First-principles data

Calculations on Zr32C31 in Pm-3m, #221 with r2SCAN meta-GGA yield a unit cell volume (63 atoms) of 837.3 Å³. Calculations on Hg4Be3Se2Te5 in R3m, #160 with HSE06 hybrid DFT yield a unit cell volume (hexagonal axes) of 1174 Å³ and a number of formula units Z of 3. Calculations on Na2SeO in P6_3mc, #186 with DFT (PBEsol) yield a unit cell volume (Z = 2) of 149.9 Å³. With HSE06+D3, we obtain for Y2Te2Se in P-3m1, #164 a unit cell volume (Z = 1) of 152.0 Å³ and a volume per atom of 30.40 Å³. Calculations on PdNi in R-3m with MACE-MPA-0 (machine-learned potential) yield a unit cell volume (hexagonal axes) of 80.32 Å³, a number of atoms in the cell of 6 and a volume per atom of 13.39 Å³. Calculations on CaCd2As2 in P-3m1, #164 with r2SCAN meta-GGA yield a unit cell volume (5 atoms) of 121.1 Å³ and a volume per atom of 24.22 Å³. Calculations on Ti11Co4Pd9 in Cmmm, #65 with r2SCAN meta-GGA yield a unit cell volume (Z = 2) of 700.8 Å³. With vdW-DF, we obtain for hexagonal GST147 a unit cell volume of 422.7 Å³ and a number of formula units Z of 1. Calculations on ScRuSn in P-62m, #189 with r2SCAN meta-GGA yield a unit cell volume (9 atoms) of 168.9 Å³ and a volume per atom of 18.77 Å³. Calculations on L21 Ni2MgSb with SCAN yield a unit cell volume of 223.8 Å³, a number of atoms in the cell of 16 and a volume per atom of 13.99 Å³. Calculations on Si5C3 in P-43m, #215 with DFT (PBE) yield a unit cell volume (8 atoms) of 102.1 Å³. With HSE06 hybrid DFT, we obtain for CdHg2ZnTe4 in P-4m2, #115 a unit cell volume of 269.3 Å³, a number of formula units Z of 1 and a volume per atom of 33.67 Å³. Calculations on Sc3AlN4 in Pmmm with DFT (PBEsol) yield a unit cell volume of 84.55 Å³ and a number of formula units Z of 1. With HSE06+D3, we obtain for Lu2O3 in Ia-3 a unit cell volume (Z = 16) of 1098 Å³. Calculations on Mg2Si in Fm-3m with DFT (PBEsol) yield a unit cell volume of 252.7 Å³ and a number of formula units Z of 4. With revPBE+D3, we obtain for Pr3Ga3Ge2O10S3 in P-62c, #190 a unit cell volume of 656.5 Å³, a number of formula units Z of 2 and a volume per atom of 15.63 Å³.